Calculated properties

SOGGA gives Ge1 Hf1 O8 Si1 Zr1 (I4̄m2, tetragonal) a cell volume V of 268.0 Å³, a number of formula units Z of 2 and a volume per atom of 11.17 Å³. DFT-r2SCAN gives Zn2W3O8 (R3m) a cell volume V (hexagonal axes) of 447.7 Å³ and a number of atoms in the cell of 39. DFT-PBEsol gives Al5 As1 N4 (I4̄m2, tetragonal) a cell volume V of 246.0 Å³, a number of atoms in the cell of 20 and a volume per atom of 12.30 Å³. DFT-PBEsol predicts that Sn3Ge2Si (P3m1) has a cell volume V of 337.0 Å³ and a number of formula units Z of 2. DFT-r2SCAN predicts that Li1 Pt1 Sc1 Si1 (F4̄3m, cubic) has a cell volume V (16 atoms) of 235.7 Å³. optB88-vdW predicts that WO2 (C2/c) has a cell volume V (Z = 4) of 134.1 Å³. DFT-PBEsol predicts that Pb1 Sb1 (P6̄m2, hexagonal) has a cell volume V of 55.88 Å³ and a number of formula units Z of 1. DFT-PBEsol gives Co1 Fe2 Ni2 (I4mm, tetragonal) a cell volume V of 106.7 Å³ and a number of formula units Z of 2. rVV10 gives awaruite (FeNi₃) a cell volume V of 45.12 Å³ and a number of atoms in the cell of 4. DFT-r2SCAN gives Lu1 Mo2 O8 Rb1 (P3̄m1, trigonal) a cell volume V (12 atoms) of 234.0 Å³. PET-MAD-S 1.6 (machine-learned potential) gives Pt2 Si1 Sn1 (Pmn2₁, orthorhombic) a cell volume V of 138.1 Å³, a number of formula units Z of 2 and a volume per atom of 17.26 Å³. MACE-MPA-0 (machine-learned potential) gives O2 Pb1 (Pnma, orthorhombic) a cell volume V of 166.4 Å³, a number of atoms in the cell of 12 and a volume per atom of 13.87 Å³.